First-principles data

r²SCAN predicts that a self-trapped hole in Ag2ZnSnS4 in I-42m (remark: no self-trapped carrier was found) has a trapping energy of 0.00 eV.
optB86b-vdW gives ZrNiCuAl in P-3m1 a density of states within about 0.4 eV of the Fermi level of 0.557 states/eV per atom.
r²SCAN gives Nb2CuC in R-3m (fixed Nb2AuC cell) a lowest optical phonon at the zone centre (negative if imaginary) of 84.52 cm⁻¹.
r2SCAN+rVV10 predicts that EuOBr in P4/nmm has a theoretical band gap of 0.00 eV.
r2SCAN with HSE06 band edges predicts that Ag vacancy in TbErAg2Se4 in Cmm2 (in the growth that favours it most) has a formation energy with Fermi level at valence band top (charge 0) of 0.69 eV and a formation energy with Fermi level at valence band top (charge -1) of 0.72 eV.
r²SCAN gives Ni2ZnGa in Fm-3m a mean Bader charge (Ni) of -0.29 e, a mean Bader charge (Zn) of 0.28 e and a mean Bader charge (Ga) of 0.30 e.
r²SCAN gives the (010) surface of La4Ni3O10 in Cmce a work function of 2.86 eV.
r2SCAN+U predicts that MgNiO3 in R-3 has a mean Bader charge (Mg) of 1.75 e, a mean Bader charge (Ni) of 1.57 e and a mean Bader charge (O) of -1.11 e.
r2SCAN+U gives CuCr3(PO4)4 in Pm a volume of 10.8 Å³/atom.
r2SCAN+U gives Fe3P6O20 in C2221 an energy above hull of 47 meV/atom and a density of 2.72 g/cm³.
Experiment gives PbO (Pbcm) a bulk modulus of 23 GPa (massicot, isothermal). r2SCAN+rVV10 gives beta-lead monoxide a gap slope with pressure of -52.0 meV/GPa, a theoretical gap slope with log volume of 1.30 eV, a theoretical least direct gap slope with log volume of 2.68 eV and a hydrostatic bulk modulus of 24.9 GPa.
r2SCAN+U+rVV10 gives NiCl2·4H2O in P21/c an electrons per atom (filled shells, Cl 3p) of 5.6 and a band centre from the valence band top (filled shells, Cl 3p) of -0.95 eV.
r2SCAN+rVV10 predicts that monoclinic arsenic selenide has a mean Bader charge (As) of 0.54 e and a mean Bader charge (Se) of -0.36 e.
r²SCAN predicts that Ba5SrAu5 in C2/m has a bulk modulus of 26 GPa.
r2SCAN+rVV10 predicts that Ho2MgSe4 in Fd-3m has a mean phonon frequency (Ho) of 103 cm-1, a mean phonon frequency (Mg) of 229 cm-1 and a mean phonon frequency (Se) of 140 cm-1.
r²SCAN gives ordered Hg0.25Zn0.75O in Pmn21 a mean linear thermal expansion at 300 K of 3.5 ppm/K, a mean linear thermal expansion from 300 to 1000 K of 4.9 ppm/K, a fully quasi harmonic thermal expansion at 300 K of 3.6 ppm/K, a mean Gruneisen parameter at 300 K of 0.53, a thermal pressure at 300 K of 1.4 MPa/K and a zero point swelling of 0.66 % of volume.